{"compound": "In2SbP", "space_group": "I-42d", "method": "r²SCAN + spin-orbit coupling", "remark": "The undoped crystal's own electrons and holes change the coefficient by 10 μV/K or more up to 10¹⁸ per cm³ at 600 K and up to 10¹⁹ at 900 K, and the second set's often at heavier doping and lower temperature too. Those values, of which some even have their sign reversed, hang on the gap, and on giving electrons and holes the same relaxation time. r2SCAN usually makes a gap too narrow. HSE06 gives these bands a gap of 0.69 eV", "S (undoped, τ ∝ 1/DOS, 300 K) [uV/K]": -656, "S (undoped, τ ∝ 1/DOS, 600 K) [uV/K]": -312, "S (undoped, τ ∝ 1/DOS, 900 K) [uV/K]": -200}
{"compound": "NiAs-type CrTe", "method": "DFT (r2SCAN)", "Cr 3d electron count per atom (filled states)": 4.9, "band center ε_3d − EF of occupied Cr states [eV]": -2.23, "Te 5s electron count per atom (filled states)": 1.8, "band center ε_5s − EF of occupied Te states [eV]": -12.10, "Te 5p electron count per atom (filled states)": 4.6, "band center ε_5p − EF of occupied Te states [eV]": -3.83}
{"compound": "ordered InP0.5As0.5", "space_group": "P3m1, No. 156", "system": "(0001) plane strained biaxially by +2.4%", "method": "OFR2", "strain energy per atom [meV per atom]": 10.70, "mean in-plane stress σ∥ (positive = tensile) [GPa]": 2.909}
{"compound": "Ag3SnF7", "space_group": "R3m, No. 160", "method": "PET-MAD-S 1.6 (machine-learned potential)", "bulk modulus B [GPa]": 58}
{"compound": "LuIrSn", "space_group": "P-62m, No. 189", "method": "DFT (r2SCAN)", "bulk modulus B [GPa]": 136}
{"compound": "ScAuIn2", "space_group": "I4/mmm, No. 139", "method": "DFT (r2SCAN)", "bare intraband plasma frequency ħω_p [eV]": 4.71, "unscreened plasma energy (minimum over polarisation directions) [eV]": 3.57, "ħω of the lowest plasmon [eV]": 11.63, "−ε′/ε″ (633 nm)": 0.56, "αs (opaque sample) [%]": 33, "T_lum (film thickness 10 nm) [%]": 21}
{"compound": "KCrMo2O8", "space_group": "P-3m1, No. 164", "method": "r²SCAN+U shifted to the HSE06 gap", "ordinary index no at 589 nm (E ⊥ c)": 1.98, "refractive index at 589 nm for light polarized along c": 1.97}
{"compound": "Y3As2P(10-10) surface", "space_group": "P-3m1, No. 164", "system": "Y (out of YAs) termination above As (out of YAs) and YP", "method": "DFT (r2SCAN)", "outward relaxation of surface Y atoms relative to the slab center [Å]": -0.49}
{"compound": "Ta2Co on AlGaN2(0001)", "method": "DFT (r2SCAN)", "interfacial energy [J/m2]": 0.84}
{"compound": "AgI2Br", "space_group": "P2_1/c, No. 14", "method": "r²SCAN+rVV10", "V/N [Å³ per atom]": 33.5}
{"compound": "Y6PaO12", "space_group": "R-3, No. 148", "method": "DFT (r2SCAN)", "bandgap calculated with spin–orbit coupling (SOC) [eV]": 0.00}
{"compound": "Mg4Pd3Pt2", "space_group": "P-3m1, No. 164", "method": "DFT (r2SCAN)", "reflectance (λ = 450 nm) [%]": 54, "reflectance (λ = 550 nm) [%]": 63, "reflectance (λ = 633 nm) [%]": 64, "reflectance (λ = 650 nm) [%]": 65}
{"compound": "BiMgVO5", "space_group": "P2_1/c, No. 14", "system": "Bi vacancy defect", "method": "r²SCAN with HSE06 band edges", "remark": "further charges may be stable", "emission FWHM at room temperature for electron capture in charge state -2 [eV]": 0.59}
{"compound": "MoNi3", "space_group": "P6_3/mmc, No. 194", "method": "DFT (r2SCAN)", "electronic DOS in a window of about ±0.2 eV centered on the Fermi energy [states/eV per atom]": 0.986}
{"compound": "Hf2ZnSi", "space_group": "P2_1/m, No. 11", "method": "DFT (r2SCAN)", "N(EF) [per eV per atom]": 0.50}
{"compound": "ordered Ga0.75Al0.25Se", "space_group": "P6_3mc, No. 186", "method": "r²SCAN+rVV10", "bulk modulus B [GPa]": 32}
{"compound": "Cs2Cu3F8", "space_group": "C2/m, No. 12", "method": "DFT (r2SCAN)", "energy above hull (E_hull) [meV per atom]": 60, "cohesive energy per atom [eV atom⁻¹]": 3.72, "density [g/cc]": 4.39}
{"compound": "P4/nmm LaOF(100) on I-42d AgAlSe2(101)", "method": "r²SCAN+rVV10", "work of separation [J/m2]": 0.882, "minimum interfacial distance [Å]": 1.72, "interfacial dipole shift [eV]": -1.73}
{"compound": "YC2", "space_group": "Fmmm, No. 69", "method": "DFT (r2SCAN)", "electronic DOS in a window of about ±0.4 eV centered on the Fermi energy [states/eV per atom]": 0.254}
{"compound": "a-Hf0.38Zr0.24Ta0.21Nb0.17O2.19", "method": "r²SCAN+rVV10", "remark": "a learned potential made the glass", "mean Born effective charge of hafnium [e]": 5.24, "mean Born effective charge of niobium [e]": 5.79, "mean Born effective charge of oxygen [e]": -2.53, "mean Born effective charge of tantalum [e]": 6.13, "mean Born effective charge of zirconium [e]": 5.30}
{"compound": "Cs2CaThTe4", "space_group": "P2/m, No. 10", "method": "r²SCAN+rVV10", "Cs 5p electron count per atom (filled states)": 6.0, "mean energy of the filled cesium 5p states measured from the valence band edge [eV]": -8.39, "Th 6d electron count per atom (filled states)": 2.3, "Th 5f electron count per atom (filled states)": 0.6, "mean energy of the filled thorium 5f states measured from the valence band edge [eV]": -0.79, "Te 5s electron count per atom (filled states)": 1.8}
{"compound": "MgNiNpO6", "space_group": "C2/c, No. 15", "method": "r²SCAN+U", "separation of the two highest valence bands in the VBM spin channel [eV]": 0.11}
{"compound": "Fm-3m RbBr (100)/Pbam Pb3O4 (100) junction", "method": "r²SCAN+rVV10", "work of separation [J/m2]": 0.32, "minimum interfacial distance [Å]": 2.92, "interfacial dipole shift [eV]": -0.84}
{"compound": "Ca3PtBi2", "space_group": "Pnma", "method": "r²SCAN+rVV10", "N(EF) [per eV per atom]": 0.032}